DFT results

| formula | symmetry | method | remark | result |
|---|---|---|---|---|
| Zr<sub>4</sub>GeAs<sub>7</sub> | Pm | r2SCAN meta-GGA | - | elastic modulus c<sub>11</sub> 213 GPa; elastic modulus c<sub>12</sub> 69.2 GPa; elastic modulus c<sub>13</sub> 64.6 GPa; elastic modulus c<sub>22</sub> 219 GPa; elastic modulus c<sub>23</sub> 60.9 GPa; elastic modulus c<sub>33</sub> 229 GPa |
| YCuW2O8 | P-1 | r2SCAN meta-GGA | - | elastic modulus c<sub>11</sub> 173 GPa; elastic modulus c<sub>12</sub> 96.5 GPa; elastic modulus c<sub>13</sub> 53.0 GPa; elastic modulus c<sub>22</sub> 243 GPa; elastic modulus c<sub>23</sub> 82.4 GPa; elastic modulus c<sub>33</sub> 112 GPa |
| Ni<sub>3</sub>Al<sub>9</sub>Si | P6<sub>3</sub>/mmc | r2SCAN meta-GGA | - | elastic modulus c<sub>11</sub> 187 GPa; elastic modulus c<sub>12</sub> 109 GPa; elastic modulus c<sub>13</sub> 74.6 GPa; elastic modulus c<sub>33</sub> 238 GPa; elastic modulus c<sub>44</sub> 60.0 GPa |
| C<sub>6</sub>H<sub>8</sub>CdCl<sub>2</sub>N<sub>2</sub> | P2<sub>1</sub>/m | r2SCAN+rVV10 | - | elastic modulus c<sub>44</sub> 5.6 GPa; elastic modulus c<sub>55</sub> 9.2 GPa; elastic modulus c<sub>66</sub> 2.3 GPa; elastic modulus c<sub>15</sub> -5.5 GPa; elastic modulus c<sub>25</sub> 0.4 GPa; elastic modulus c<sub>35</sub> -7.7 GPa |
| Ba<sub>5</sub>Rh<sub>2</sub>Zn<sub>5</sub> | C2/m | r2SCAN meta-GGA | - | elastic modulus c<sub>46</sub> 2.4 GPa |
| NiPtGa<sub>6</sub> | C2/m | r2SCAN meta-GGA | - | elastic modulus c<sub>44</sub> 14.1 GPa; elastic modulus c<sub>55</sub> 39.0 GPa; elastic modulus c<sub>66</sub> 29.2 GPa; elastic modulus c<sub>15</sub> 44.4 GPa; elastic modulus c<sub>25</sub> 1.1 GPa; elastic modulus c<sub>35</sub> 17.7 GPa |
| Sr<sub>5</sub>OSe<sub>4</sub> | I4 | r2SCAN+rVV10 | - | elastic modulus c<sub>11</sub> 103 GPa; elastic modulus c<sub>12</sub> 27.7 GPa; elastic modulus c<sub>13</sub> 16.9 GPa; elastic modulus c<sub>33</sub> 96.9 GPa; elastic modulus c<sub>44</sub> 23.5 GPa; elastic modulus c<sub>66</sub> 34.1 GPa |
| C<sub>14</sub>H<sub>16</sub>N<sub>2</sub>O<sub>8</sub>Zn | P-1 | r2SCAN+rVV10 | - | elastic modulus c<sub>11</sub> 43.5 GPa; elastic modulus c<sub>12</sub> 18.8 GPa; elastic modulus c<sub>13</sub> 25.4 GPa; elastic modulus c<sub>22</sub> 23.8 GPa; elastic modulus c<sub>23</sub> 21.3 GPa; elastic modulus c<sub>33</sub> 166 GPa |
| Ba<sub>4</sub>CuInS<sub>6</sub> | P2<sub>1</sub>/c | r2SCAN+rVV10 | - | elastic modulus c<sub>11</sub> 57.1 GPa; elastic modulus c<sub>12</sub> 27.6 GPa; elastic modulus c<sub>13</sub> 21.7 GPa; elastic modulus c<sub>22</sub> 64.8 GPa; elastic modulus c<sub>23</sub> 28.6 GPa; elastic modulus c<sub>33</sub> 79.6 GPa |
| MgCd4O5 | I-4 | r2SCAN meta-GGA | - | elastic modulus c<sub>16</sub> 13.5 GPa |
| ZrNb3B4 | Pmm2 | r2SCAN meta-GGA | - | elastic modulus c<sub>11</sub> 508 GPa; elastic modulus c<sub>12</sub> 141 GPa; elastic modulus c<sub>13</sub> 126 GPa; elastic modulus c<sub>22</sub> 462 GPa; elastic modulus c<sub>23</sub> 135 GPa; elastic modulus c<sub>33</sub> 427 GPa |
| La<sub>2</sub>W<sub>3</sub>Si<sub>4</sub> | P2<sub>1</sub>/c | r2SCAN meta-GGA | - | elastic modulus c<sub>44</sub> 75.9 GPa; elastic modulus c<sub>55</sub> 87.1 GPa; elastic modulus c<sub>66</sub> 89.0 GPa; elastic modulus c<sub>15</sub> -12.8 GPa; elastic modulus c<sub>25</sub> -17.1 GPa; elastic modulus c<sub>35</sub> 24.3 GPa |
| Cu<sub>3</sub>AlS<sub>4</sub> | I-42m | r2SCAN meta-GGA | - | elastic modulus c<sub>11</sub> 102 GPa; elastic modulus c<sub>12</sub> 84.2 GPa; elastic modulus c<sub>13</sub> 77.6 GPa; elastic modulus c<sub>33</sub> 116 GPa; elastic modulus c<sub>44</sub> 37.7 GPa; elastic modulus c<sub>66</sub> 38.4 GPa |
| LaPd<sub>2</sub>PtSi | I4mm | r2SCAN meta-GGA | - | elastic modulus c<sub>11</sub> 184 GPa; elastic modulus c<sub>12</sub> 104 GPa; elastic modulus c<sub>13</sub> 115 GPa; elastic modulus c<sub>33</sub> 200 GPa; elastic modulus c<sub>44</sub> 50.0 GPa; elastic modulus c<sub>66</sub> 52.8 GPa |
| umbite (K<sub>2</sub>ZrSi<sub>3</sub>O<sub>9</sub>·H<sub>2</sub>O) | - | r2SCAN meta-GGA | - | elastic modulus c<sub>11</sub> 96.0 GPa; elastic modulus c<sub>12</sub> 16.3 GPa; elastic modulus c<sub>13</sub> 24.6 GPa; elastic modulus c<sub>22</sub> 80.0 GPa; elastic modulus c<sub>23</sub> 18.9 GPa; elastic modulus c<sub>33</sub> 144 GPa |
| TiCo<sub>6</sub>Ge<sub>6</sub> | P6/mmm | r2SCAN meta-GGA | - | elastic modulus c<sub>11</sub> 328 GPa; elastic modulus c<sub>12</sub> 101 GPa; elastic modulus c<sub>13</sub> 109 GPa; elastic modulus c<sub>33</sub> 442 GPa; elastic modulus c<sub>44</sub> 98.8 GPa |
| CaSn<sub>2</sub>S<sub>5</sub> | Pmmn | r2SCAN+rVV10 | elastically unstable | elastic modulus c<sub>44</sub> -0.9 GPa; elastic modulus c<sub>55</sub> 8.0 GPa; elastic modulus c<sub>66</sub> 11.7 GPa |
| Cs<sub>2</sub>Sb<sub>2</sub>OF<sub>10</sub> | P2/c | r2SCAN meta-GGA | elastically unstable | elastic modulus c<sub>46</sub> -1.4 GPa |
| ScZrFeSi2 | C2/m | r2SCAN meta-GGA | - | elastic modulus c<sub>44</sub> 95.3 GPa; elastic modulus c<sub>55</sub> 81.6 GPa; elastic modulus c<sub>66</sub> 102 GPa; elastic modulus c<sub>15</sub> -11.1 GPa; elastic modulus c<sub>25</sub> 2.5 GPa; elastic modulus c<sub>35</sub> 8.8 GPa |
| InCr<sub>2</sub>VO<sub>6</sub> | R3 | r2SCAN+U | - | elastic modulus c<sub>11</sub> 355 GPa; elastic modulus c<sub>12</sub> 168 GPa; elastic modulus c<sub>13</sub> 151 GPa; elastic modulus c<sub>33</sub> 286 GPa; elastic modulus c<sub>44</sub> 103 GPa; elastic modulus c<sub>14</sub> -6.1 GPa |
| Al$_{2}$Au$_{2}$Tb | P4/nmm | r2SCAN meta-GGA | - | elastic modulus c<sub>11</sub> 168 GPa; elastic modulus c<sub>12</sub> 71.3 GPa; elastic modulus c<sub>13</sub> 95.9 GPa; elastic modulus c<sub>33</sub> 164 GPa; elastic modulus c<sub>44</sub> 45.2 GPa; elastic modulus c<sub>66</sub> 33.7 GPa |
| CuMgSi<sub>2</sub>O<sub>6</sub> | C2/c | r2SCAN meta-GGA | elastically unstable | elastic modulus c<sub>11</sub> 199 GPa; elastic modulus c<sub>12</sub> 57.2 GPa; elastic modulus c<sub>13</sub> 63.5 GPa; elastic modulus c<sub>22</sub> 163 GPa; elastic modulus c<sub>23</sub> 86.2 GPa; elastic modulus c<sub>33</sub> 302 GPa |
| Magnéli phase Ti<sub>5</sub>O<sub>9</sub> | - | r2SCAN+U | - | elastic modulus c<sub>45</sub> -8.5 GPa; elastic modulus c<sub>46</sub> 8.7 GPa; elastic modulus c<sub>56</sub> 8.7 GPa |
| Co(SO<sub>4</sub>)<sub>2</sub> | C2/m | r2SCAN+U+rVV10 | - | elastic modulus c<sub>46</sub> -1.9 GPa |